Simulation summary

| crystal | space group | case | functional | remark | result |
|---|---|---|---|---|---|
| Y6Ge2SiSe3 | C2/m | - | r2SCAN+rVV10 | - | elastic stiffness constant C$_{11}$ 163 GPa; elastic stiffness constant C$_{12}$ 27.0 GPa; elastic stiffness constant C$_{13}$ 27.7 GPa; elastic stiffness constant C$_{22}$ 129 GPa; elastic stiffness constant C$_{23}$ 60.2 GPa; elastic stiffness constant C$_{33}$ 130 GPa |
| K2WO3S | C2/m | - | r2SCAN | - | hull distance 0.0 meV per atom; cohesive energy 5.10 eV/atom; theoretical density 3.95 g/cm3; ΔH$_f$ (incl. SOC) -2.071 eV/atom |
| Sr$_2$Cu$_4$GeAs$_3$ | P-4m2 | - | r2SCAN | - | zz component of the Sr electric-field-gradient tensor in its principal axis system 1.90 ×10²¹ V/m²; Sr quadrupolar asymmetry parameter η$_Q$ 0.64; magnitude of C$_Q$(Sr) 14.0 MHz; highest ν$_{NQR}$(Sr) 2.26 MHz; zz component of the Ge electric-field-gradient tensor in its principal axis system -17.9 ×10²¹ V/m²; Ge quadrupolar asymmetry parameter η$_Q$ 0.00 |
| KScP2Se7 | C2 | - | r2SCAN+rVV10 | - | hull distance 0.0 meV per atom; cohesive energy 3.60 eV/atom; theoretical density 3.70 g/cm3 |
| Sc$_6$Zn$_5$Ge | Cmmm | - | r2SCAN | - | elastic stiffness constant C$_{11}$ 166 GPa; elastic stiffness constant C$_{12}$ 24.9 GPa; elastic stiffness constant C$_{13}$ 68.6 GPa; elastic stiffness constant C$_{22}$ 159 GPa; elastic stiffness constant C$_{23}$ 62.8 GPa; elastic stiffness constant C$_{33}$ 123 GPa |
| amorphous B75N15Si10 at 2.677 g/cm³ | - | - | r2SCAN+rVV10 | a learned potential made the glass | minimum thermal conductivity κ$_{min}$ at 300 K from the Cahill model 1.9 W/m-K; Cahill-Pohl minimum thermal conductivity at high temperature 3.7 W/m-K; longitudinal wave velocity 12.1 km/s; v$_T$ 7.39 km/s |
| Na$_2$MnO$_4$ | Cmcm | double counting: following, bands: pbesol, kelvin: 600 | PBEsol+DMFT at 600 K, paramagnetic | - | DMFT band gap in the paramagnetic phase 0.0 eV; largest long-lived local moment along one axis in paramagnetic DMFT 0.99 μB; maximum root-mean-square z component of the instantaneous local moment in DMFT 1.93 μB |
| As2Cu2K3Rb | Pm, #6 | - | r2SCAN+rVV10 | - | 4p orbital population per Rb atom (occupied states) 6.0; Rb 4p-band center vs. VBM (occupied states) -12.12 eV; 3p orbital population per K atom (occupied states) 6.0; K 3p-band center vs. VBM (occupied states) -14.88 eV; 3d orbital population per Cu atom (occupied states) 9.8; Cu 3d-band center vs. VBM (occupied states) -1.99 eV |
| Lu$_2$FeGa$_8$ | P4/mmm | - | r2SCAN | - | density of states at the Fermi energy 0.32 per eV per atom |
| Pb$_2$SnZnS$_4$ | Pm | under 8 GPa | MS0 | - | theoretical minimum direct energy gap 1.371 eV |
| Sc$_3$MoN$_4$ | I-43m | - | HSEsol | - | theoretical bandgap 1.56 eV |
| KPd$_2$O$_3$ | R-3m | - | r2SCAN | - | electron–LO-phonon coupling constant α$_e$ 2.52; conduction-band polaron binding energy 113 meV; dimensionless Fröhlich hole–phonon coupling constant 2.06; polaron binding energy for holes 90 meV; effective LO phonon energy ħω_LO 45 meV |